DFT results

When Sc2Ti2Sn2O [I4/mmm] is calculated with r²SCAN, the net magnetization is 0.00 μB/atom.
We ran r²SCAN on Hf2(CN2)N2 [P-3m1] and found that its net magnetization is 0.00 μB/atom.